DFT results

Task: estimate the vdW-DF2 result for trigonal AuBiCo6In4 (P3m1) (remark: another spin order may be lower).
Answer: net magnetic moment per f.u. 5.99 μB

Q: What does r²SCAN give for orthorhombic KAsSe2 (Ama2)?
A: The magnetic moment is 0.00 μB/formula unit.

Task: estimate the r2SCAN+rVV10 result for rhombohedral Li5Zr3Se8 (R-3m).
Answer: magnetic moment 0.00 μB/formula unit

Task: estimate the r²SCAN result for triclinic Cs3AgP4O12 (P1).
Answer: total magnetic moment per formula unit 0.00 μB

Task: estimate the r²SCAN result for monoclinic YWN3 (Cc).
Answer: total spin moment 0.00 μB/formula unit

Q: What does r2SCAN+rVV10 give for orthorhombic KWO2N (Pmc21)?
A: The magnetic moment is 0.00 μB/formula unit.

Task: estimate the r2SCAN+rVV10 result for monoclinic CeScCdH7 (Cm) (remark: the magnetic order is undecided).
Answer: net moment 0.02 μB/formula unit

Task: estimate the SCAN result for cubic TiN (Pm-3m) (remark: doubtful: the cell isn't fully relaxed).
Answer: net magnetic moment 0.31 μB per formula unit

Q: What does r2SCAN+rVV10 give for cubic Ca6TiO8 (Fm-3m)?
A: The total spin moment per formula unit is 0.00 μB.

Task: estimate the r²SCAN result for rhombohedral Mo4CoGaSe2S6 (R3m) (remark: another spin order may be lower).
Answer: magnetic moment 2.00 μB per formula unit

Q: What does GGA-PBEsol give for BiNiO3 (Imma)?
A: The total spin moment is 0.41 μB per formula unit.

Q: What does r²SCAN give for orthorhombic Y3Al4 (Immm) (remark: the magnetic order is undecided)?
A: The total spin moment per formula unit is 0.98 μB.